According to r²SCAN, Ni₈Ir₂Zn [C2/m] has a bulk modulus of 226 GPa.
According to r2SCAN+rVV10, CsBiHf₂S₆ [C2/m] has a magnetic moment of 0.00 μB per atom.
According to r2SCAN+rVV10, NiP₂Se₆ [C2] has a nearest neighbours (P–P) of 2.17 Å, a nearest neighbours (P–Se) of 2.20 Å and a nearest neighbours (Ni–Se) of 2.42 Å.
At the r2SCAN+rVV10 level, CaIrBr₆ [C2/m] shows a formation energy of -0.96 eV per atom.
According to r²SCAN, Y₆Co₂Zn [Immm] has a log moment slope with log volume of 2.01 and a hydrostatic bulk modulus of 52.3 GPa.
According to r²SCAN, La₂VAgN [P4/mmm] has an absorption of a small sphere in water (400 to 700 nm) of 24 μm²/μm³ and an absorption of a small sphere in water (700 to 1350 nm) of 7.1 μm²/μm³.
At the r²SCAN level, Y3ScO6 [R-3] (remark: without LO-TO splitting) shows a highest zone-center phonon of 636 cm⁻¹.
According to r²SCAN, RuPt₄ [R-3m] has a field gradient's asymmetry (Ru) of 0.00.
At the HSE06 level, interstitial O in Li7TaO6 [R3] (remark: further charges may be stable) shows a transition level above valence band (+2/0) of 0.95 eV, a transition level below conduction band (+2/0) of 5.15 eV, a transition level above valence band (0/-2) of 3.29 eV and a transition level below conduction band (0/-2) of 2.80 eV.
According to LDA, a (110)-oriented NbMnCoGa surface [F-43m] (6.2 Å thick) has a density of states within about 0.2 eV of the Fermi level of 0.929 states/eV per atom, a spin polarisation near the Fermi level of -27.77 % and a largest spin moment on one atom of 2.931 μB.
According to r²SCAN, CaLa₄Ga₅ [P4/mmm] has a states at the Fermi level of 0.50 per eV per atom.
At the r²SCAN level, Zr₂MnAg [P4/mmm] shows a colour CIELAB (L*) of 81, a colour CIELAB (a*) of 3, a colour CIELAB (b*) of 8 and a colour CIELAB (C*) of 9.
At the r2SCAN with HSE06 band edges level, N replacing O in enstatite (MgSiO₃) (8c (0.17, 0.2, 0.72)) (remark: further charges may be stable) shows a zero phonon line (electron capture at charge 0) of 3.94 eV, a relaxation energy (electron capture at charge 0) of 1.39 eV, a mean phonon energy (electron capture at charge 0) of 90 meV, a lower bound on the Huang Rhys factor (electron capture at charge 0) of 15.3, a classical barrier to nonradiative capture (electron capture at charge 0) of 1.17 eV and an emission peak if radiative (electron capture at charge 0) of 2.55 eV.
According to r²SCAN, CuMg6ZnO8 [P4/mmm] has a shear modulus of 116 GPa, a Young's modulus of 284 GPa, a Poisson ratio of 0.23, a density of 4.47 g/cm³, a hydrostatic bulk modulus of 175 GPa and a universal anisotropy index of 0.19.
At the r2SCAN+rVV10 level, the random-alloy phase of In₀.₈₉₆Ga₀.₁₀₄Se [P6₃/mmc] shows a mean nearest neighbour distances (In–In) of 2.78 Å, a mean nearest neighbour distances (In–Ga) of 2.63 Å, a mean nearest neighbour distances (In–Se) of 2.64 Å and a mean nearest neighbour distances (Ga–Se) of 2.47 Å.
At the r²SCAN level, glassy Hf₃₃La₆.₃O₃₀.₉N₂₉.₇ (remark: a learned potential made the glass) shows a static dielectric constant of 25.042.